{"compound": "orthorhombic HgGdCsSe3", "space_group": "Cmcm, no. 63", "method": "PBE+D3", "remark": "in its own antiferromagnetic order", "net magnetic moment [μB/formula unit]": 0.00}
{"compound": "rhombohedral Nb2Hg3S2Cl12", "space_group": "R-3m, no. 166", "method": "DFT (PBE)", "net magnetic moment [μB/formula unit]": 0.00}
{"compound": "Ni3As2", "space_group": "P-4m2", "method": "DFT (r2SCAN)", "net magnetic moment [μB/formula unit]": 0.00}
{"compound": "Th4SiAs3", "space_group": "P2/c", "method": "r2SCAN+rVV10", "net magnetic moment [μB/formula unit]": 0.00}
{"compound": "tetragonal WVO4", "space_group": "I4_1md, no. 109", "method": "r2SCAN+U", "net magnetic moment [μB/formula unit]": 3.0}
{"compound": "cubic NaK3F4", "space_group": "Pm-3m, no. 221", "method": "DFT (r2SCAN)", "net magnetic moment [μB/formula unit]": 0.00}
{"compound": "orthorhombic RuSb", "space_group": "Pnma, no. 62", "method": "DFT (r2SCAN)", "net magnetic moment [μB/formula unit]": 0.00}
{"compound": "rhombohedral Re7Lu3B2", "space_group": "R-3m, no. 166", "method": "DFT (r2SCAN)", "net magnetic moment [μB/formula unit]": 0.00}
{"compound": "Y2Mo4O15", "space_group": "P21/c", "method": "DFT (r2SCAN)", "net magnetic moment [μB/formula unit]": 0.00}
{"compound": "trigonal Na3Sb3O8", "space_group": "P-3, no. 147", "method": "DFT (r2SCAN)", "net magnetic moment [μB/formula unit]": 0.00}
{"compound": "orthorhombic V4KO10", "space_group": "Cmcm, no. 63", "method": "AM05", "net magnetic moment [μB/formula unit]": 0.00}
{"compound": "orthorhombic AlRhY", "space_group": "Pnma, no. 62", "method": "DFT (r2SCAN)", "net magnetic moment [μB/formula unit]": 0.00}
{"compound": "trigonal InZn3Si", "space_group": "P3, no. 143", "method": "DFT (r2SCAN)", "net magnetic moment [μB/formula unit]": 0.00}
{"compound": "Fe2Co3Pt2Ni", "space_group": "I-4m2", "method": "HSE12", "remark": "another spin order may be lower", "net magnetic moment [μB/formula unit]": 14.17}
{"compound": "monoclinic CrHf2Si2", "space_group": "C2/m, no. 12", "method": "DFT (r2SCAN)", "remark": "other calculations of this phase find no net moment", "net magnetic moment [μB/formula unit]": 1.58}
{"compound": "monoclinic Zn3MgO4", "space_group": "Cm, no. 8", "method": "B3LYP", "net magnetic moment [μB/formula unit]": 0.00}
{"compound": "monoclinic VMnSiO5", "space_group": "Cc, no. 9", "method": "r2SCAN+U", "net magnetic moment [μB/formula unit]": 0.00}
{"compound": "monoclinic Ge3SiO8", "space_group": "P2_1/c, no. 14", "method": "DFT (r2SCAN)", "net magnetic moment [μB/formula unit]": 0.00}
{"compound": "Mn2NiPtS4O16", "space_group": "C2/m", "method": "DFT (r2SCAN)", "remark": "doubtful: a missing or small moment may come from starting with too little spin, or none; another spin order may be lower", "net magnetic moment [μB/formula unit]": 11.97}
{"compound": "rhombohedral Bi4Te3S3", "space_group": "R3m, no. 160", "method": "HSE06+D3", "net magnetic moment [μB/formula unit]": 0.00}
{"compound": "cubic PtCo7", "space_group": "Fm-3m, no. 225", "method": "DFT (PBEsol)", "net magnetic moment [μB/formula unit]": 11.91}
{"compound": "trigonal Al2Pb2Ba3O10", "space_group": "P-3m1, no. 164", "method": "DFT (r2SCAN)", "net magnetic moment [μB/formula unit]": 0.00}
{"compound": "hexagonal Ni4Ba3O12", "space_group": "P-6m2, no. 187", "method": "DFT (r2SCAN)", "net magnetic moment [μB/formula unit]": 2.00}
{"compound": "Ca2CuSb", "space_group": "Fm-3m", "method": "r2SCAN+rVV10", "net magnetic moment [μB/formula unit]": 0.00}